Calculated properties

HSE06 gives Si2Te3S [C2] (remark: doubtful: it includes the strain energy of another functional's geometry) a mixing enthalpy with respect to I$\bar{4}$2d SiS$_{2}$ and I$\bar{4}$2d SiTe$_{2}$ of 25.88 meV atom⁻¹.